When ordered NaBa1.5Sr1.5CaB3N6 (12-32) (space group R-3m, #166) is calculated with r²SCAN (remark: may be polar), the γ_surf is 1.1 J m-2.
We ran PBEsol+DMFT at 600 K with a fixed double counting on Co2MgSi (space group P4/mmm, #123) and found that its relative DMFT spectral weight of the magnetic ions at the poorer gap edge (taken as 0 for no gap or a gap set by a wide band) is 0.00 %.
We ran r2SCAN+U+rVV10 on FeLiBr3 (space group Ama2, #40) and found that its in-plane electron effective mass is 2.3 mₑ, its electron effective mass mn* (density of states) is 3.0 mₑ, its CB effective density of states at room temperature is 1.3e+20 cm^-3, its energy separation to the next conduction band of the same spin is 0.15 eV, its effective mass (holes) is 5.8 mₑ and its mh* (∥ layers) is 5.1 mₑ.
When Si(001)/TiN(001) heterointerface with Al atoms occupying Si sites (incorporated dose: 1.35x10^14 at/cm2) is calculated with r²SCAN (remark: an idealized interface; this method failed its lab check), the n-type Schottky barrier height is 0.68 eV and the Schottky barrier height to p-type material, φBp is 0.10 eV.
When a Ru-for-Fe substitution (RuFe) in FeCuI4 (space group C2, #5) (site fraction 1/6) is calculated with HSE, the calculated widest band gap in the vicinity of the Fermi level is 1.509 eV, the calculated energy gap between occupied and unoccupied states is 1.509 eV and the largest atomic spin magnetic moment is 3.819 Bohr magnetons.
We ran GGA-PBEsol on RhV7 (space group Im-3m, #229) and found that its DOS within ~0.2 eV of EF is 1.195 states/eV per atom, its Hill shear modulus is 46.64 GPa, its Young's modulus E in the Hill approximation is 130.6 GPa, its C11 is 345.3 GPa, its C12 is 153.8 GPa and its C44 is 27.51 GPa.
When rhombohedral graphite (C) (-2% strain applied along the [11-20] axis) is calculated with GFN1-xTB (tight binding), the wavenumber of the lowest-lying optical phonon at the Brillouin zone centre (negative if imaginary) is 754.8 cm⁻¹.
We ran r²SCAN on orthorhombic UB2C and found that its uranium 6d density of states at the Fermi energy per eV per uranium atom is 0.17, its uranium 5f density of states at the Fermi energy per eV per uranium atom is 1.22, its boron 2p density of states at the Fermi energy per eV per boron atom is 0.086 and its carbon 2p density of states at the Fermi energy per eV per carbon atom is 0.095.
We ran r²SCAN on MgCsF3 (space group Pm-3m, #221) (temperature: 300 K) and found that its κL is 3.8 W m-1 K-1, its isotopically pure lattice thermal conductivity is 3.8 W m-1 K-1, its phonon thermal conductivity κph in grains of size 100 nm is 3.0 W m-1 K-1, its phonon thermal diffusivity Dph is 1.5 mm²/s, its constant-volume heat capacity is 2.52 MJ/(m³ K) and its mode-heat-capacity-weighted average anharmonic linewidth as a percentage of frequency is 4.7.
When PuBaNa2Br8 (space group P2/m, #10) is calculated with r2SCAN+rVV10, the me* at 13° from the (100) plane normal is 8.5 mₑ.
We ran HSE on a Ga vacancy (VGa) in glassy O60Ga40 (remark: this method missed its lab check; a learned potential made the glass; only 3 of 6 sites gave a value) and found that its spread (1σ) across sites of the vertical defect level above Ev for charge -3 to -2 is 0.20 eV.
We ran r²SCAN on Co5Y2B4 (space group Fmmm, #69) (remark: metallic, and in good metals electrons carry most of the heat) and found that its bulk modulus divided by modulus of rigidity is 1.78, its speed of longitudinal sound waves is 6.95 km/s, its shear-wave speed cs is 3.94 km/s, its Debye velocity is 4.38 km/s, its θ_Debye is 583 K and its κph,min is 1.6 W m-1 K-1.
When ordered ZnS0.25Se0.75 (space group I-42m, #121) is calculated with r²SCAN, the wavenumber of the lowest-lying optical phonon at the Brillouin zone centre (negative if imaginary) is 75.71 cm⁻¹, the average electronic part of the relative permittivity is 6.158, the direction-averaged n(0) is 2.482 and the birefringence (ne − no) is 0.001.
When Mn(C3H6O)2(SCN)2 (space group P-1, #2) is calculated with r2SCAN+rVV10 shifted to the HSE06 gap, the index of refraction at 36° to the b-axis for a wavelength of 589 nm is 1.58, the refractive index (589 nm, 20° from c) is 1.65 and the refractive index n at 15° from [100] (λ = 589 nm) is 1.99.
We ran r2SCAN+SOC on holes in V2Ta2PbO11 (space group R-3m, #166) and found that its Seebeck coefficient (1e+18 cm⁻³ doping, 900 K) is 822 uV/K, its Seebeck coefficient (1e+19 cm⁻³ doping, 900 K) is 623 uV/K, its Seebeck coefficient (1e+20 cm⁻³ doping, 900 K) is 426 uV/K and its Seebeck coefficient (1e+21 cm⁻³ doping, 900 K) is 234 uV/K.
We ran r²SCAN on ScMoGa (space group Imma) and found that its imaginary part of the dielectric constant due to interband transitions at 0.5 eV is 55, its imaginary part of the dielectric constant due to interband transitions at 0.75 eV is 35, its imaginary part of the dielectric constant due to interband transitions at 1 eV is 28, its imaginary part of the dielectric constant due to interband transitions at 1.25 eV is 32, its imaginary part of the dielectric constant due to interband transitions at 1.5 eV is 31 and its imaginary part of the dielectric constant due to interband transitions at 2 eV is 22.
We ran r²SCAN on Rh3Y2Si5 (space group Ibam, #72) and found that its average Bader volume of Y is 14.6 Å^3, its average Bader volume of Rh is 20.1 Å^3 and its average Bader volume of Si is 14.7 Å^3.
When ScZr2N3 (space group P-3m1) is calculated with r2SCAN+rVV10, the density ρ is 6.34 g/cm³, the E_hull (compound itself excluded from the hull) is 13 meV atom⁻¹, the energy of cohesion is 7.22 eV/atom and the total DOS at the Fermi energy is 0.26 per eV per atom.
When Pa15PrN16 (space group Im-3m, #229) is calculated with GGA-PBEsol, the compression modulus is 235 GPa.
When Sn2Ba6N (space group P21/c, #14) is calculated with r²SCAN, the electron effective mass along a direction 7° from the reciprocal axis c* is 0.20 mₑ, the me* along b is 0.46 mₑ and the electron m* at 7° relative to the a axis is 0.59 mₑ.
We ran r²SCAN on a Hf-for-Sr substitution (HfSr) (next to 4 P and 3 Pt) in Pt3Sr4P (space group Pmm2, #25) (site fraction 1/16) and found that its DOS within ~0.4 eV of EF is 0.362 states/eV per atom.
When Hf2Ir (space group Fd-3m) is calculated with r²SCAN, the unscreened intraband plasma energy is 1.91 eV, the lowest plasmon energy is 15.68 eV, the fraction of incident sunlight absorbed by an opaque specimen is 45 %, the T_lum (film thickness 10 nm) is 24 % and the interband ε2 averaged over 800–2500 nm is 35.
When MgCdO2 (space group R-3m) is calculated with Boltzmann equation in r2SCAN, the off-diagonal fraction κOD/κL at room temperature (BTE, r2SCAN) is 4.00 %, the max/min LTC anisotropy at room temperature (DFT-r2SCAN + BTE) is 1.12, the r2SCAN BTE phonon thermal conductivity κph in the direction of poorest heat conduction at room temperature is 8.10 W m-1 K-1, the average frequency-normalised phonon linewidth at room temperature (Boltzmann transport, r2SCAN) is 2.50 % and the average lattice thermal conductivity at room temperature (r2SCAN) is 8.7 W m-1 K-1.
We ran r²SCAN on schuetteite (Hg3O6S) (space group P31, #144) and found that its principal EFG component Vzz at the S site is -0.73 ×10²¹ V/m², its S quadrupolar asymmetry parameter ηQ is 0.37, its size of the S NMR quadrupolar coupling CQ is 1.22 MHz and its highest-frequency S NQR line is 0.625 MHz.